First-principles data

Formula  Space group  Functional  Cell volume V [Å³]  Number of formula units Z
Cl2O4  P21  r2SCAN+D4  197.8  2